Calculations on Ba₂SnTe₃ (C2/c) with r2SCAN and r2SCAN+rVV10 yield an optical dielectric constant of 7.69, an optical index n of 2.77, a birefringence magnitude of 0.156, a R (below E_g) of 0.221, an electronic polarizability α_e of 39.7 Å³ per formula unit and a highest infrared-active longitudinal optical mode frequency of 146 1/cm.
With DFT-r2SCAN, we obtain for MgTcO₃ (R3c) a maximum on-site magnetic moment of 1.59 Bohr magnetons, a μ_0M of 0.00 T and an E(lowest non-FM order) − E(FM) of -130.9 meV per magnetic atom.
With DFT-r2SCAN, we obtain for Ca₂NbIr₃ (P6₃/mmc) a bulk elastic modulus of 158 GPa.
Calculations on Hf₂SnS₅Te (P1) with rVV10 yield a heat of formation of -1.1 eV/atom.
Calculations on Fe(BF4)2 (C2/m) with DFT-HSE06 yield a max. abs. magnetic moment per Fe atom (within atomic spheres) of 3.49 Bohr magnetons.
With DFT-r2SCAN, we obtain for Fe₁₆Ag₂Ga₅Te₄ (P4/mmm) a shear modulus μ of 40 GPa and a modulus of elasticity of 104 GPa.
With r2SCAN+rVV10, we obtain for TbHg(100) [Pm3̄m] grown on 4H SiC(112̄0) a minimum interfacial distance of 2.39 Å and an interface dipole potential of -2.05 eV.
With r2SCAN+rVV10, we obtain for ErSeI (Pmmn) (600 K) a lattice thermal conductivity along the a axis within a single 100 nm grain of 1.5 W/(m·K), a lattice thermal conductivity along the b axis within a single 100 nm grain of 1.4 W/(m·K) and a single-grain lattice thermal conductivity κ_l (c axis, 100 nm grain) of 0.24 W/(m·K).
Calculations on La₂TiPd₉ (P4/mmm) with DFT-r2SCAN yield a density of electronic states at ε_F of 0.26 per eV per atom.
With DFT-r2SCAN, we obtain for Y₃Cu₄B₄C₃ (I4/mmm) a Cu-site V_zz of 0.56 ×10²¹ V/m², a η_Q(Cu) of 0.93, a Cu NQCC (absolute value) of 2.95 MHz and a highest NQR transition frequency for Cu of 1.68 MHz.
Calculations on hexagonal Co₃N (+0.8% biaxial strain parallel to (101̄0)) with DFT-HSE06 yield a theoretical band gap of 0.0 eV.
With DFT-HSE06, we obtain for C₁₆H₁₈ (C2/c) a theoretical band gap of 4.8 eV.
With DFT-HSE06, we obtain for Hg2MnZnS2Se2 (P1) (+3% biaxial strain in the (001) plane) a theoretical band gap of 1.2 eV.
With r2SCAN+rVV10, we obtain for Rb₂CdCl₃F (Immm) a theoretical band gap of 4.2 eV.
With r2SCAN+SOC, we obtain for holes in Rb₃Au₃Sb₂ (R3̄m) (remark: The undoped crystal's own electrons and holes change the coefficient by 10 μV/K or more up to 10¹⁸ per cm³ at 900 K, and the second set's often at heavier doping and lower temperature too. Those values hang on the gap, and on giving electrons and holes the same relaxation time. r2SCAN usually makes a gap too narrow. HSE06 gives these bands a gap of 1.46 eV) a maximum power factor per unit relaxation time (PF/τ) at 300 K of 23 ×10¹⁰ W/(m K² s), a maximum power factor per unit relaxation time (PF/τ) at 600 K of 37 ×10¹⁰ W/(m K² s) and a maximum power factor per unit relaxation time (PF/τ) at 900 K of 47 ×10¹⁰ W/(m K² s).
Calculations on ternary skutterudite Ge₃Ir₂Se₃ (R3̄) with DFT-r2SCAN yield a single-crystal elastic constant C11 of 220 GPa, a single-crystal elastic constant C12 of 66.8 GPa, a single-crystal elastic constant C13 of 73.5 GPa, a single-crystal elastic constant C33 of 216 GPa, a single-crystal elastic constant C44 of 81.5 GPa and a single-crystal elastic constant C14 of 8.1 GPa.
With DFT-r2SCAN, we obtain for Nb2RhPt9 (P4/mmm) a Nb 4d electron count per atom (filled states) of 4.0, an occupied Nb 4d band center relative to the Fermi level of -4.00 eV, a Rh 4d electron count per atom (filled states) of 8.3, an occupied Rh 4d band center relative to the Fermi level of -1.92 eV, a Pt 5d electron count per atom (filled states) of 8.9 and an occupied Pt 5d band center relative to the Fermi level of -3.91 eV.
Calculations on Ba₃Pd₃In (Cmcm) with DFT-r2SCAN yield an In-site V_zz of 12.2 ×10²¹ V/m², a η_Q(In) of 0.25, an In NQCC (absolute value) of 228 MHz and a highest NQR transition frequency for In of 37.7 MHz.
With DFT-PBEsol, we obtain for Sc₂TiSnN (P4/mmm) a bulk elastic modulus of 130 GPa.
With r2SCAN with HSE06 band edges, we obtain for F on Se's site in Ag5(PO4)Se (P4/nmm) a (1+/0) level relative to the valence band maximum of 0.48 eV, a donor ionization energy (1+/0) of 0.87 eV, an acceptor ionization energy (0/1-) of 0.67 eV and a (0/1-) level's depth below the conduction band minimum of 0.68 eV.
With DFT-HSE06, we obtain for CsNbO₃ (P2₁/c) a theoretical minimum direct energy gap of 5.10 eV and a theoretical band gap with SOC of 5.05 eV.
Calculations on orthorhombic-I ZrO2 (Pbca) with DFT-r2SCAN yield a root-mean-square displacement of Zr along one axis at 298 K of 0.054 Å and a root-mean-square displacement of O along one axis at 298 K of 0.073 Å.
Calculations on Sr2NiCuSn4 (Amm2) with DFT-r2SCAN yield an avg. Bader charge (Sr) of 1.38 e, an avg. Bader charge (Ni) of -0.59 e, an avg. Bader charge (Cu) of -0.47 e and an avg. Bader charge (Sn) of -0.43 e.
With DFT-HSE06, we obtain for a (1 1 0) slab of Ca₂SbF (Cmce) (F-terminated, with Ca beneath, from the bulk band edges) a surface electron affinity χ of 1.7 eV.